Calculated properties

Within r2SCAN, La6P5 in C2/m is found to have a bulk modulus B0 of 61 GPa.
CsIrF6 in P-1 was studied in r2SCAN shifted to the HSE06 gap, where its n∞ equals 1.64, its ε∞ equals 2.69, its refractive index at a wavelength of 589 nm equals 1.49, its long-wavelength birefringence equals 0.022, its refractive-index anisotropy at 589 nm equals 0.454 and its direct-transition absorption onset at α = 1 × 10⁴ cm⁻¹ equals 2.00 eV.
Within HSE06, Sr2Ti2Sb2OF2 in I4/mmm is found to have a computed energy band gap of 0.00 eV.
Within r2SCAN, Ca3RhGa3 in C2/m is found to have a density of states at the Fermi level of 0.60 per eV per atom.
Within r2SCAN, AgHg2GaSe4 in I-42m is found to have a polycrystalline shear modulus in the Voigt-Reuss-Hill approximation of 15.65 GPa, an isotropic Young's modulus in the Voigt–Reuss–Hill (VRH) scheme of 42.78 GPa, a C11 of 67.34 GPa, a C12 of 48.16 GPa, a C13 of 47.40 GPa and a C33 of 62.74 GPa.
a Cu2CdGeS3Se(010) slab in Cm (3.9 Å film) was studied in LDA, where its surface ionization energy equals 5.85 eV.
amorphous Hf60Al40 oxide was studied in r2SCAN+rVV10 (remark: a learned potential made the glass), where its harmonic vibrational heat capacity per unit mass at 100 K equals 0.127 kJ/(kg K), its harmonic vibrational heat capacity per unit mass at 150 K equals 0.199 kJ/(kg K), its harmonic vibrational heat capacity per unit mass at 200 K equals 0.259 kJ/(kg K), its harmonic vibrational heat capacity per unit mass at 250 K equals 0.306 kJ/(kg K), its harmonic vibrational heat capacity per unit mass at 300 K equals 0.341 kJ/(kg K) and its harmonic vibrational heat capacity per unit mass at 400 K equals 0.388 kJ/(kg K).
Within PBEsol, Pt2NiIrAl6 in P3m1 is found to have a computed energy band gap of 0.00 eV.